| Formula | Symmetry | System | Theory | Result |
|---|---|---|---|---|
| Sr2LaTaO6 | R-3 | on the lattice of Ba2LaTaO6 | DFT-HSE06 | mean NN distance 2.170 Å; ⟨d⟩ from the Sr site to its 3 NNs 2.562 Å |
| InAlNSb | P3m1, #156 | (11-20) surface plane, 5.8 Å film | DFT-r2SCAN | mean NN distance 2.097 Å; slab thickness d between the centres of the outermost atoms 4.987 Å; minimum interatomic distance 1.787 Å |
| BaRuP | P4/nmm, #129 | (1 0 1) surface plane, 14.9 Å film | DFT-r2SCAN | mean NN distance 2.607 Å; slab thickness d between the centres of the outermost atoms 13.88 Å; minimum interatomic distance 2.286 Å |
| Ca2ZnNSb | P21/m | on the lattice of Sr2ZnNSb | DFT-PBEsol | mean NN distance 2.277 Å; average distance from the Ca site to its first coordination shell 2.609 Å |
| MgZnV2O6 | Amm2 | spins up-up-down | DFT-PBEsol | mean NN distance 1.819 Å |
| Ni4Au2Ag3 | C2/m | on the lattice of Pd4Au2Ag3 | DFT-r2SCAN | mean NN distance 2.673 Å; ⟨d⟩ from the Ni site to its 12 NNs 2.837 Å |
| lanthanum scandate (LaScO3) | P-6m2, #187 | on the lattice of LaYO3 | DFT-r2SCAN | mean NN distance 2.309 Å; ⟨d⟩ from the Sc site to its 6 NNs 2.265 Å |
| CdI2-type hafnium diselenide | - | -3.6% biaxial strain in the (0001) plane, other dimensions held | r2SCAN+D3(BJ) | mean NN distance 2.636 Å; shortest bond length from Se to its first coordination sphere 2.636 Å; longest Se–neighbour distance in the first coordination sphere 2.636 Å |